Simulation summary

According to r²SCAN with HSE06 band edges, Y2C on 6H-SiC(000-1) (remark: this method failed its lab check) has a Schottky barrier to the conduction band of 2.26 eV and a Schottky barrier to the valence band of 0.65 eV.

According to PET-OMat-S (machine-learned potential), Al4Ni2ScCa [Amm2, No. 38] has a formation energy of -0.53 eV/atom.

At the r2SCAN level, TbH3 (terbium(III) hydride) [Fm-3m, No. 225] shows a Tb 5d orbital occupancy per atom of 2.0, a barycentre of the filled part of the Tb 5d band referenced to the Fermi energy of -5.68 eV, a H 1s orbital occupancy per atom of 1.1 and a barycentre of the filled part of the H 1s band referenced to the Fermi energy of -5.79 eV.

According to r²SCAN+rVV10, glassy Si0.74Zr0.21Al0.05O1.975 (remark: a learned potential made the glass) has a mass density (ρ) of 2.860 g/cm3, a tensile modulus of 73.943 GPa, an average cation coordination of 4.286, an average bond length of 1.736 Å and an E_form of -3.097 eV/atom.

At the HSE06 level, a substitutional carbon impurity complexed with an interstitial lithium atom in Si (elemental silicon) shows an E_bind (energy released on pairing) for C(Si)^0 + Li(i)^+ → (C(Si)-Li(i))^+ of -0.19 eV.

At the r2SCAN level, PdNiFe [I4mm, No. 107] shows a bulk modulus of 188 GPa.

According to r2SCAN, BaCa4Zn5 [P4/mmm] has a formation energy of -0.20 eV/atom.

At the PBEsol+SOC level, Co2UGe2 [I4/mmm, No. 139] (+1.6% biaxial strain in the (001) plane) (remark: doubtful: the cells may be in different spin or electronic states, so their differences needn't come from the stated change) shows an average DOS within approximately ±0.2 eV of the Fermi level of 1.439 states/eV per atom, a highest spin moment of any atom of 1.131 Bohr magnetons and a magnitude of the largest atomic orbital magnetic moment of 1.904 Bohr magnetons.

At the PBEsol level, CuLiNaAs [Ama2, No. 40] shows a calculated density of 3.821 g/cm3, a mean nearest-neighbor separation of 2.589 Å, a cell parameter a of 5.090 Å, a cell length b of 6.897 Å, a length of lattice vector c of 8.337 Å and a mean separation ⟨d⟩ between sodium and its 15 closest neighbors of 3.158 Å.

According to r2SCAN, Ga6PdCa2 [P-3m1, No. 164] has a C_abs/V of a small sphere in water (400–700 nm) of 16 μm²/μm³ and a C_abs/V of a small sphere in water (700–1350 nm) of 3.3 μm²/μm³.

At the r²SCAN+rVV10 level, ordered BiSBr0.5Cl0.5 [Pmm2, No. 25] shows a conduction-band effective mass of 0.27 m_e.

At the r2SCAN level, FeW4V5 [P4/mmm, No. 123] shows a C_abs/V of a small sphere in water (400–700 nm) of 11 μm²/μm³ and a C_abs/V of a small sphere in water (700–1350 nm) of 4.0 μm²/μm³.

According to G0W0+BSE, BaCN2 [R-3m] (remark: doubtful: the k-points may have missed a band edge, or a crossing of bands) has an E_b^exc of the direct-exciton ground state of 1.319 eV.

At the SevenNet-0 (machine-learned potential) level, MoZr2C [P-6m2, No. 187] shows a softest optical mode frequency at q = 0 (negative if unstable) of 29.81 1/cm.

At the r²SCAN+DMFT at 600 K with a fixed double counting level, AlFe3Zr2 [P6_3/mmc, No. 194] shows a magnetic-ion share of the DMFT DOS at the gap edge where that share is smaller (0 if gapless or if a wide band sets the gap) of 0.00 % and an average long-lived magnetic moment of the Fe atoms from DMFT of 0.99 Bohr magnetons.

According to r2SCAN, KZrF5·H2O [P2_1/c, No. 14] has a H 1s orbital occupancy per atom of 0.3, a mean energy of the filled hydrogen 1s states measured from the valence band edge of -5.75 eV, a F 2p orbital occupancy per atom of 5.6 and a mean energy of the filled fluorine 2p states measured from the valence band edge of -1.61 eV.

At the r2SCAN level, CoThSi3 [I4mm, No. 107] shows a DOS at the Fermi level (SOC included) of 0.30 per eV per atom.

According to r²SCAN+U, VCeNa2O4 [P2/m, No. 10] has an effective electron mass in the b direction of 9.7 m_e and an effective mass of electrons along the crystallographic a axis of 24 m_e.

At the r²SCAN+U+rVV10 level, MoMgKCl6 [P-31c, No. 163] shows an effective mass of conduction electrons within the a–b plane of 13 m_e.

According to r2SCAN, Zn12CuMn2 [Pmmm, No. 47] has a D(E_F) of 0.30 per eV per atom.

At the HSE06 level, zinc interstitial migration in La2O3 (lanthanum sesquioxide) (hexagonal, q=0) (remark: this method missed its lab check) shows an E_mig (within the (0 0 1) plane) of 0.72 eV.

At the r²SCAN+U level, quadruple perovskite Fe4Cu3YO12 [Im-3, No. 204] shows a highest phonon frequency ω_max of 642 1/cm, a frequency of the uppermost LO branch as q → 0 of 610 1/cm, an average phonon frequency of 363 1/cm, a Θ_D from the first moment of the phonon DOS of 696 K, a largest phonon band gap of 16 1/cm and a vibrational zero-point energy of 67.5 meV atom⁻¹.

According to r2SCAN, AcBN2 [P-1, No. 2] has an average Bader volume of Ac of 21.8 Å^3, an average Bader volume of B of 2.2 Å^3 and an average Bader volume of N of 15.9 Å^3.

At the r²SCAN+rVV10 with HSE06 band edges level, antimony-site tellurium in Ga2Ca5Sb6 [Pbam, No. 55] (site 4h at 0.16 0.09 0.5) shows a (+/0) thermodynamic transition level above the valence band edge of 0.36 eV and a (+/0) thermodynamic transition level below the conduction band edge of 0.01 eV.